Crystal; Symmetry; System; Functional; Remark; Result
beta-SbO2; C2/c; O vacancy, site 8f at 0.19 0.45 0.68; r2SCAN with HSE06 band edges; -; luminescence band width at 300 K for capture of an electron by the defect with charge +2 0.61 eV
a-Ga₂₂Ge₂₅Te₅₃; -; -; r2SCAN+rVV10; a learned potential made the glass; "dielectric constant (electronic part) 13.7; ε_s 21.9"
niobium(100)/Y₆WO₁₂(01-12) interface; -; -; r2SCAN+rVV10; this method failed a lab check: work of separation; work per unit area to separate the interface into two free surfaces 1.93 J m⁻²
Ga₂BiS₄; P4/nnc, no. 126; F_S center; r2SCAN with HSE06 band edges; further charges may be stable; "(1+/1−) CTL above the VBM 2.13 eV; (1+/1−) CTL below the CBM 1.17 eV"
C54 TiGe2; Fddd; -; r²SCAN; -; mean linear expansion coefficient α at 1000 K 13.5 ppm/K
RhPTe; P2₁3, no. 198; -; r²SCAN; -; bulk modulus 141 GPa
CrFeTe₅; Pnnm, no. 58; -; r2SCAN+rVV10; -; V/N 25 Å³ per atom
Ag2CdSe4; I41/a; -; r2SCAN+SOC; -; V/N 23 Å³ per atom